According to PET-OMAD-S (machine-learned potential), Ti₂WAl (space group Fm3̄m, #225) has an E_f of -0.23 eV atom⁻¹.